Calculated properties

r2SCAN gives K3Nb3MoO12 (space group R3m) a density of 4.49 g/cm^3 and a crystal binding energy relative to isolated atoms of 5.85 eV atom⁻¹.